First-principles data

1. cubic Y3Al5O12(110) on a rhombohedral CuAlO2(01-12) substrate: r2SCAN+rVV10 shortest interatomic distance across the interface 1.79 Å
2. orthorhombic GdNiC2 [#38]: r2SCAN mean Gd Bader volume 15.6 Å3, mean Ni Bader volume 12.6 Å3, mean C Bader volume 10.8 Å3
3. HfZr2Ru3Co3Al3 [Imm2]: r2SCAN ΔHf -0.65 eV per atom
4. tetragonal Cd2GeSiP4 [#82], O substituting for P: r2SCAN with HSE06 band edges number of unpaired electrons per defect of charge +1 0.00, number of unpaired electrons per defect of charge 0 1, number of unpaired electrons per defect of charge -1 0.00
5. tetragonal LaRhC2 [#76]: r2SCAN single-crystal elastic constant C11 245 GPa, single-crystal elastic constant C12 83.5 GPa, single-crystal elastic constant C13 94.2 GPa, single-crystal elastic constant C33 329 GPa, single-crystal elastic constant C44 38.8 GPa, single-crystal elastic constant C66 49.1 GPa
6. orthorhombic Au7AgCuSn3 [#44], uniaxial strain ∥ [010]: -2.4%: r2SCAN cell parameter a 4.234 Å, lattice parameter b 4.134 Å, lattice parameter c 25.25 Å, density ρ 14.32 g/cm^3, avg. NN distance rNN 2.915 Å, distance from copper to the closest atom in its first coordination shell 2.875 Å
7. orthorhombic Ba3Sr4O7 [#71], at a temperature of 300 K: r2SCAN cubic-to-harmonic force ratio in percent at classical thermal displacements 17, four-phonon share of heat-carrying phonon scattering in per cent 16, 100 × κC/(κP + κC) 21
8. monoclinic InP3O9 [#9]: r2SCAN effective mass of electrons 0.61 m0
9. ErPdSb [F-43m]: r2SCAN single-axis rms displacement u_rms (Er, 298 K) 0.075 Å, single-axis rms displacement u_rms (Pd, 298 K) 0.084 Å, single-axis rms displacement u_rms (Sb, 298 K) 0.073 Å
10. P63/mmc Hf(0001) on P-3m1 La2O2S(0001), fit 2: r2SCAN+rVV10 shortest interatomic distance across the interface 2.10 Å, interface dipole Δ 2.58 eV
11. MgMn5Br12 [C2/m]: r2SCAN+U+rVV10 depth of the opposite-spin VBM below the overall VBM 0.14 eV, opposite-spin conduction band edge above the CBM 0.22 eV
12. orthorhombic Ag3NbTe2Se2 [#35]: r2SCAN and r2SCAN+rVV10 (remark: signs depend on the cell's orientation) Pockels coefficient r51 1.16 pm/V, Pockels coefficient r33 -0.59 pm/V, Pockels coefficient r13 0.31 pm/V, Pockels coefficient r23 -0.18 pm/V, Pockels coefficient r42 0.05 pm/V
13. tetragonal Rb2MnSiTe4 [#121]: r2SCAN+rVV10 effective mass of electrons 0.49 m0
14. LaPdPt4 [P-6m2]: r2SCAN interband contribution to ε2 at 3 eV 14, interband contribution to ε2 at 5 eV 7.8
15. K2NiF4-type Ca2SiO4, Si self-interstitial: r2SCAN with HSE06 band edges ZPL energy for hole capture by the 0 charge state 3.35 eV, relaxation energy for hole capture in charge state 0 1.35 eV, avg. phonon energy (h⁺ capture at q = 0) 59 meV, classical barrier for nonradiative hole capture in charge state 0 0.74 eV, PL peak position for radiative hole capture by the 0 charge state 2.00 eV, emission FWHM at 300 K for hole capture in charge state 0 0.74 eV
16. trigonal Ti2O(0001) on a trigonal AgScSe2(0001) substrate: r2SCAN+rVV10 shortest interatomic distance across the interface 2.56 Å, interface dipole Δ 1.71 eV
17. orthorhombic Y2Te2S [#72], at a temperature of 300 K: r2SCAN+rVV10 lattice thermal conductivity 1.8 W m-1 K-1, κL (isotopically pure) 1.8 W m-1 K-1, lattice thermal conductivity at a crystallite size of 100 nm 1.5 W m-1 K-1, thermal diffusivity of the lattice 1.4 mm²/s, CV per unit volume 1.35 MJ/(m³ K), heat-capacity-weighted anharmonic phonon linewidth as a percentage of frequency 3.0
18. monoclinic Hf3TaS6TeSe [#8]: M11-L electronic DOS in a window of about ±0.4 eV centered on the Fermi energy 0.395 states/eV per atom
19. tetragonal Y2Co3ZnGe4 [#115]: PBEsol+DMFT largest screened d-shell local moment in the paramagnetic phase 0.669 Bohr magnetons, max. instantaneous d moment 1.536 Bohr magnetons
20. tetragonal VAu6Li [#123]: PBEsol volume per atom 16.5 A^3/atom
21. α-PbO2-type MgF2, treated as non-magnetic: r2SCAN+rVV10 density ρ 3.26 g/cm^3, E_coh 5.06 eV per atom; vs observed: MgF2 (P42/mnm): density = 3.18 g/cm³ (Irtran 1), cohesive energy = 363.7 kcal/mol (298 K)
22. orthorhombic MgZn2Cl6 [#72]: r2SCAN+rVV10 VB1–VB2 splitting 0.00 eV
23. orthorhombic CaMnOSe [#29]: r2SCAN shifted to the HSE06 gap static refractive index n(0) 2.16, optical dielectric constant 4.67, real refractive index (589 nm) 2.25, zero-frequency electronic birefringence Δn(0) 0.053, birefringence at 589 nm 0.066, Abbe number Vd 16
24. BaMnCoAs2 [I-4m2]: r2SCAN Vzz(As) -6.11 ×10²¹ V/m², asymmetry parameter of the electric field gradient at As 0.67, magnitude of CQ(As) 45.9 MHz, highest ν_NQR(As) 24.6 MHz
25. orthorhombic Rb2TeO4 [#40]: r2SCAN mh* along a 5.4 m0, hole mass parallel to the c-axis 18 m0, b-axis hole mass mh,b 26 m0
26. RhPd3Cu12 [P4/mmm]: r2SCAN 4d-projected local density of states at the Fermi level per eV per rhodium atom 1.30, 4d-projected local density of states at the Fermi level per eV per palladium atom 0.20, 3d-projected local density of states at the Fermi level per eV per copper atom 0.22
27. NbMnCoRu [F-43m]: r2SCAN with spin–orbit coupling manganese orbital moment m_orb for S ∥ a 0.011 Bohr magnetons, cobalt orbital moment m_orb for S ∥ a 0.044 Bohr magnetons, ruthenium orbital moment m_orb for S ∥ a -0.002 Bohr magnetons
28. cubic Cs4Ca3InCl12 [#229]: r2SCAN+rVV10 ΔHf -2.42 eV per atom
29. rhombohedral Ca3Mg2Ni13 [#166]: r2SCAN (remark: metallic, and in good metals electrons carry most of the heat) Pugh's ratio B/G 2.01, longitudinal elastic wave velocity (vl) 5.67 km s⁻¹, transverse wave speed cT 3.10 km s⁻¹, mean acoustic wave velocity 3.45 km s⁻¹, Debye characteristic temperature 429 K, minimum lattice thermal conductivity κ_min 1.1 W m-1 K-1
30. monoclinic MgZn7O8 [#8]: r2SCAN frequency ω of the strongest infrared-active mode 382 1/cm, intensity of the strongest IR band 2397 km/mol, total infrared absorption intensity 8034 km/mol, highest polar LO phonon frequency 604 1/cm
31. Fr3Ca2I2Br5 [I4/mmm]: HSE06 calculated minimum vertical gap between the valence and conduction bands 5.11 eV, calculated band gap in the presence of spin-orbit coupling 4.75 eV, calculated SOC-corrected minimum direct gap 4.75 eV
32. BaPdAlSi2 [I-4m2]: r2SCAN single-crystal elastic constant C11 144 GPa, single-crystal elastic constant C12 55.6 GPa, single-crystal elastic constant C13 54.8 GPa, single-crystal elastic constant C33 120 GPa, single-crystal elastic constant C44 58.6 GPa, single-crystal elastic constant C66 43.3 GPa